Ag4(SO4)Te (P213, #198) was studied in r2SCAN meta-GGA, where its magnetic moment equals 0.00 μB per formula unit. Within r2SCAN meta-GGA, ZnSeO3 (Pnma) is found to have a net magnetisation per formula unit of 0.00 μB.